Simulation summary

At the r²SCAN with HSE06 band edges level, Li on Zn's site in La2ZnTiO6 [P21/c] shows a trap level E_t − E_v (-1/+1) of 0.40 eV and a trap depth E_c − E_t (-1/+1) of 4.29 eV.
At the r²SCAN+rVV10 level, CaHPO4·2H2O [Cc, No. 9] shows a root-mean-square displacement of Ca along one axis at 298 K of 0.094 Å, a root-mean-square displacement of H along one axis at 298 K of 0.171 Å, a root-mean-square displacement of P along one axis at 298 K of 0.086 Å and a root-mean-square displacement of O along one axis at 298 K of 0.119 Å.
At the r2SCAN meta-GGA level, LaMg2Zn2Sn2 [R-3m, No. 166] shows a ρ × λ (worst axis) of 47.9 ×10⁻¹⁶ Ω m².
At the r2SCAN meta-GGA level, V2Ru5As [Pbam] (remark: metallic, and in good metals electrons carry most of the heat) shows a bulk-to-shear modulus ratio of 2.27, a longitudinal wave speed c_L of 6.43 km/s, a S-wave velocity V_S of 3.39 km/s, a Debye sound velocity v_D of 3.79 km/s, a T_D of 474 K and a lower limit of lattice thermal conductivity of 1.3 W/(m·K).
At the r2SCAN meta-GGA level, Sr3PbF8 [I4/mmm, No. 139] shows a √⟨u_c²⟩ of Sr at 298 K of 0.086 Å, a u_rms of Sr perpendicular to c at 298 K of 0.085 Å, a √⟨u_c²⟩ of Pb at 298 K of 0.091 Å, a u_rms of Pb perpendicular to c at 298 K of 0.089 Å, a √⟨u_c²⟩ of F at 298 K of 0.107 Å and a u_rms of F perpendicular to c at 298 K of 0.106 Å.
According to r²SCAN+rVV10 shifted to the HSE06 gap, IrV2S6 [P-1, No. 2] has a theoretical absorption onset relative to the band gap of 0.07 eV, a threshold energy for direct absorption of 10 per micrometer of 1.52 eV, a 589 nm absorption coefficient due to k-conserving transitions of 24 per μm and an ideal PCE at 0.5 μm absorber thickness (direct transitions only) of 31.4 %.
At the MACE-MPA-0 (machine-learned potential) level, Pt2NiPdTe8 [P-1] (remark: doubtful: it includes the strain energy of another functional's geometry) shows a formation energy of -0.37 eV atom⁻¹.
According to HSE12s, Sn3CGe2 [I-4m2] has a wavenumber of the lowest-lying optical phonon at the Brillouin zone centre (negative if imaginary) of 54.36 cm-1.
At the a dielectric-dependent hybrid with spin–orbit coupling level, the interface of Na0.5Ag0.5TaO3 with potassium tantalate on a (001) BaTiO3 substrate shows a VBO (Na0.5Ag0.5TaO3 relative to KTaO3) of 0.511 eV, a theoretical band gap E_g of Na0.5Ag0.5TaO3 of 3.52 eV and a theoretical band gap E_g of KTaO3 of 3.77 eV.
At the r2SCAN meta-GGA level, Mn5Pt6Al [Cmmm, No. 65] shows a ρ × λ (worst axis) of 25.3 ×10⁻¹⁶ Ω m².
At the r2SCAN meta-GGA level, Y8P3Se4S [R-3m] shows a 11 component of the elastic stiffness tensor in Voigt notation of 158 GPa, a 12 component of the elastic stiffness tensor in Voigt notation of 42.1 GPa, a 13 component of the elastic stiffness tensor in Voigt notation of 57.6 GPa, a 33 component of the elastic stiffness tensor in Voigt notation of 138 GPa, a 44 component of the elastic stiffness tensor in Voigt notation of 70.9 GPa and a 14 component of the elastic stiffness tensor in Voigt notation of -22.8 GPa.
At the HSE06 with spin–orbit coupling level, holes in Ba3Sb2P [P-62m, No. 189] shows a maximum power factor per unit relaxation time (PF/τ) at 300 K of 3.2 ×10¹⁰ W/(m K² s), a maximum power factor per unit relaxation time (PF/τ) at 600 K of 7.8 ×10¹⁰ W/(m K² s) and a maximum power factor per unit relaxation time (PF/τ) at 900 K of 11 ×10¹⁰ W/(m K² s).
According to r²SCAN+rVV10, LaC [C2/m, No. 12] has an unscreened plasma frequency of 2.99 eV, a Fermi velocity v_F (rms) of 4.08 ×10⁵ m/s, a ρ_0λ product of 23.8 ×10⁻¹⁶ Ω m², a minimum plasma energy ħω_p of 2.50 eV, a ħω_p (max) of 3.58 eV and a ρλ product along the best axis of 18.1 ×10⁻¹⁶ Ω m².
According to r2SCAN meta-GGA, La4Rh2Ag5 [P2/m, No. 10] has a 11 component of the elastic stiffness tensor in Voigt notation of 96.0 GPa, a 12 component of the elastic stiffness tensor in Voigt notation of 48.7 GPa, a 13 component of the elastic stiffness tensor in Voigt notation of 52.8 GPa, a 22 component of the elastic stiffness tensor in Voigt notation of 88.5 GPa, a 23 component of the elastic stiffness tensor in Voigt notation of 54.8 GPa and a 33 component of the elastic stiffness tensor in Voigt notation of 80.8 GPa.
According to r2SCAN meta-GGA, BaPdSn4 [Cmcm] has an ε_2 at 3 eV excluding the intraband (Drude) term of 10 and an ε_2 at 5 eV excluding the intraband (Drude) term of 5.3.
According to r2SCAN meta-GGA, Sr3Cu3Zn2 [Cmcm] has an unscreened plasma frequency of 3.20 eV, a Fermi velocity v_F (rms) of 4.11 ×10⁵ m/s, a ρ_0λ product of 22.3 ×10⁻¹⁶ Ω m², a minimum plasma energy ħω_p of 2.29 eV, a ħω_p (max) of 3.67 eV and a ρλ product along the best axis of 17.3 ×10⁻¹⁶ Ω m².
According to r²SCAN+rVV10, BaBe2SnCl8 [R-3] has an occupation n_5p per Ba atom of 6.0, a Ba 5p-band center vs. VBM (occupied states) of -11.94 eV, an occupation n_5s per Sn atom of 1.9, a Sn 5s-band center vs. VBM (occupied states) of -4.31 eV, an occupation n_5p per Sn atom of 1.2 and an occupation n_3p per Cl atom of 5.5.
According to r²SCAN with HSE06 band edges, a N_O center in indium niobate [C2/m, No. 12] (lattice site 4i, frac. coords [0.25, 0, 0.65]) has a trap depth E_c − E_t (+2/+3) of 4.01 eV.
According to r2SCAN meta-GGA, PdPtCuAl [Pmmm] has an occupation n_4d per Pd atom of 9.4, a DOS-weighted average of E − E_F over occupied Pd 4d states of -3.57 eV, an occupation n_5d per Pt atom of 9.1, a DOS-weighted average of E − E_F over occupied Pt 5d states of -3.71 eV, an occupation n_3d per Cu atom of 9.7 and a DOS-weighted average of E − E_F over occupied Cu 3d states of -2.72 eV.
At the r2SCAN meta-GGA level, Li2S [Pnma] shows a 44 component of the elastic stiffness tensor in Voigt notation of 6.5 GPa, a 55 component of the elastic stiffness tensor in Voigt notation of 31.8 GPa and a 66 component of the elastic stiffness tensor in Voigt notation of 25.1 GPa.
According to HSE06 hybrid DFT, a random alloy of CuIn0.5B0.5S2 [I-42d] has a theoretical energy gap including spin-orbit interaction of 2.08 eV.
At the r2SCAN meta-GGA level, Au3O2(CO3)2 [P2_1/c, No. 14] shows a theoretical VBM–CBM gap of 0.26 eV.
At the r2SCAN meta-GGA level, Mg3SbN [Pm-3m, No. 221] shows a Mg–N nearest-neighbor distance of 2.17 Å and a Mg–Sb nearest-neighbor distance of 3.07 Å.
At the r²SCAN with HSE06 band edges level, a La_Sr center in SrSi7N10 [Pc, No. 7] (in the growth regime where the defect forms most readily) (remark: further charges may be stable) shows a defect formation energy with E_F halfway between the VBM and CBM of 0.48 eV.